| crystal | space group | system | method | remark | total magnetic moment change ΔM [μB] |
|---|---|---|---|---|---|
| wurtz-stannite CdAg2GeS4 | - | neutral germanium vacancy (V_Ge), Ge-rich conditions | r2SCAN meta-GGA | - | 0.0 |
| GeSiS3 | P21/c, no. 14 | neutral germanium vacancy (V_Ge), Ge-rich conditions | r2SCAN+rVV10 | - | 0.0 |
| double perovskite CrCa2SbO6 | - | neutral chromium vacancy (V_Cr), Cr-rich conditions | r2SCAN+U | - | -6 |
| chalcopyrite ZnGeAs2 | - | neutral germanium vacancy (V_Ge), Ge-rich conditions | r2SCAN meta-GGA | ends as As on Ge's site beside a vacancy of As | 0.0 |
| BeSiAsP | Cc, no. 9 | neutral silicon vacancy (V_Si), Si-rich conditions | r2SCAN meta-GGA | ends as As on Si's site beside a vacancy of As | 0.0 |
| Sn7Ti3O20 | Cmmm, no. 65 | neutral tin vacancy (V_Sn), Wyckoff position 4l (0, 0.5, 0.1), in the Sn-rich limit | r2SCAN meta-GGA | - | 0.0 |
| Y5Mo2O12 | C2 | neutral O vacancy, site 4c at 0.16 0.25 0.08, O-rich | r2SCAN+U | - | -2 |
| C7H8O2S | P21/c | neutral C vacancy, site 4e at 0.44 0.54 0.78, C-rich | r2SCAN+rVV10 | - | 0.0 |
| V4SrO10 | P-1, no. 2 | neutral vanadium vacancy (Vac_V), under V-rich conditions, 2i site with fractional coordinates 0.46, 0.38, 0.34 | r2SCAN+U | - | -5 |
| Y4C7 | P21/c | neutral C vacancy, site 4e at 0.41 0.1 0.64, C-rich | r2SCAN meta-GGA | - | 0.0 |
| GeTe2O6 | P21/c, no. 14 | neutral tellurium vacancy (V_Te), Te-rich conditions | r2SCAN meta-GGA | - | 0.0 |
| MgFe2(PO4)2 | P1 | neutral Mg vacancy, Mg-rich | r2SCAN+U | - | 0.0 |
| V2SiO4 | Pnma, no. 62 | neutral oxygen vacancy (Vac_O), O-rich growth conditions, 4c site at fractional coordinates (0.05, 0.25, 0.71) | r2SCAN+U | - | 0.0 |